We ran r²SCAN on half-Heusler NiSbY and found that its energy of the ZrBeSi-type phase relative to this phase is 91 meV/atom.